According to r2SCAN+D3(BJ)-ATM, a neutral H interstitial in Sc6RuP2 (P31m) (27-atom cell, from the pure elements) has an E_form of -0.79 eV.
At the DFT (PBEsol) level, Sr3Mg2Ag2P4 (P-3m1) shows an elastic tensor component C33 of 89.27 GPa, an elastic tensor component C44 of 40.44 GPa, a Hill-averaged Poisson ratio of 0.226, a polycrystalline longitudinal elastic wave velocity v_l of 5.179 km s⁻¹, an aggregate shear-wave velocity V_S of 3.082 km s⁻¹ and an elastic-constant Debye temperature T_D of 358.8 K.
At the hybrid DFT (HSE06) level, Zn2Ge2P3As (C2) shows a theoretical E_gap of 1.86 eV.
At the DFT (r2SCAN) level, La2MgNi16 (R3m) shows a theoretical E_gap of 0.00 eV.
At the r2SCAN+rVV10 shifted to the HSE06 gap level, NH4CuPO4·H2O (P21/c) shows a direct absorption onset at α = 1 μm⁻¹ of 4.34 eV, a theoretical energy difference ΔE (absorption onset minus band gap) of 0.09 eV, a direct absorption onset at α = 10 μm⁻¹ of 5.20 eV, a 589 nm absorption coefficient due to k-conserving transitions of 0.00 per μm and a η_max of an ideal 0.5 μm thick solar cell (direct transitions only) of 0.0 %.
According to r2SCAN+DMFT at 600 K, Tl3PbNi4O14 (R-3m) has a magnetic-ion character at the poorer band edge in DMFT, set to 0 if gapless or if a wide band determines the gap of 2 %.
At the r2SCAN+rVV10 level, the LaOBr(001) (matlockite structure)/Cr(110) interface shows an interfacial distance of 2.30 angstrom.
At the hybrid DFT (HSE06) level, La2IBr2 (C2/m) shows a theoretical E_gap of 0.00 eV.
According to DFT (PBEsol), the Pt4GaSn(101) surface (P4/mmm) (3.4 Å thick film) has a workfunction of 5.19 eV.
According to DFT (r2SCAN), MnFe3 (P63/mmc) has a modulus of rigidity of 51.7 GPa, an elastic modulus of 138 GPa, a Poisson coefficient of 0.34, a density ρ of 7.72 g/cm3, a bulk modulus of elasticity of 141 GPa and a universal anisotropic index of 1.0.
According to DFT (r2SCAN), CaBiAlO4 (Cmcm) has a mean Bader effective charge Q_B of Ca of 1.62 e, a mean Bader effective charge Q_B of Bi of 1.86 e, a mean Bader effective charge Q_B of Al of 2.54 e and a mean Bader effective charge Q_B of O of -1.50 e.
According to DFT (r2SCAN), the hexagonal delafossite CuScO2(10-10) surface (top layer CuO2, then 2 Sc) has a surface energy per unit area of 0.92 J/m2.
According to DFT (r2SCAN), Ag3InGa2 (Pmmn) has an Ag 4d PDOS at E_F (states/eV/Ag atom) of 0.067, an In 5s PDOS at E_F (states/eV/In atom) of 0.078, an In 5p PDOS at E_F (states/eV/In atom) of 0.34, a Ga 4s PDOS at E_F (states/eV/Ga atom) of 0.10 and a Ga 4p PDOS at E_F (states/eV/Ga atom) of 0.38.
According to r2SCAN+rVV10, RbPbZnBr5 (C2/c) has an energy above hull (E_hull) of 48 meV atom⁻¹, a cohesive energy per atom of 2.88 eV/atom, a density ρ of 4.40 g/cm3 and an E_form (SOC) of -1.217 eV/atom.
At the DFT (r2SCAN) level, a (010)-cut slab of RuIrCo3 (roughly 7 angstroms thick, using the ordered phase's crystallographic axes, outermost cobalt atoms replaced by rhodium) shows a net spin moment of 0.87 μB/atom.
At the DFT (r2SCAN) level, hexagonal perovskite Ba3MgRu2O9 shows a mean onsite force constant of the barium atoms of 93 N/m, a mean onsite force constant of the magnesium atoms of 142 N/m, a mean onsite force constant of the ruthenium atoms of 579 N/m and a mean onsite force constant of the oxygen atoms of 180 N/m.
At the DFT (r2SCAN) level, CaSiN2 (P21/c) shows an effective mass of electrons of 1.10 m_0.
At the MACE-MPA-0 (machine-learned potential) level, W5Ta2Mo2 (Immm) shows an aggregate shear-wave velocity V_S of 2.823 km s⁻¹ and an elastic-constant Debye temperature T_D of 370.9 K.
At the r2SCAN+U level, MnInO3 (P-1) shows an elastic modulus c24 of 20.2 GPa, an elastic modulus c25 of -8.7 GPa, an elastic modulus c26 of 8.6 GPa, an elastic modulus c34 of 21.7 GPa, an elastic modulus c35 of -15.0 GPa and an elastic modulus c36 of 0.2 GPa.
At the DFT (r2SCAN) level, HfRh2Au (P4/mmm) shows a mean imaginary part of the interband dielectric function from 800 to 2500 nm of 21.
According to r2SCAN+rVV10, C12H12N2O2S2Zn (Fdd2) has a Zn quadrupolar coupling magnitude of 19.1 MHz, a highest-frequency Zn NQR line of 5.24 MHz, an O-site V_zz of 12.9 ×10²¹ V/m², an electric field gradient asymmetry η at the oxygen nucleus of 0.36, an O quadrupolar coupling magnitude of 8.00 MHz and a highest-frequency O NQR line of 2.34 MHz.
According to r2SCAN+rVV10, rhombohedral CuInO2(11-20) covered by tetragonal MoO2(100) (remark: this method failed a lab check: work of separation) has a W_sep of 1.18 J/m2.
At the DFT (r2SCAN) level, Co2Ir (P6/mmm) shows a V/N of 12.2 Å^3/atom.
At the rVV10 level, GeTe2 (P2_1/c) (P = 3 GPa) shows a wavenumber of the lowest-lying optical phonon at the Brillouin zone centre (negative if imaginary) of 18.51 cm-1.